Calculated properties

According to PET-MAD-S 1.6 (machine-learned potential), Ca3Hf3Pb2C2 in #115 has a unit cell volume of 210.6 Å³, a number of formula units Z of 1 and a volume per atom of 21.06 Å³.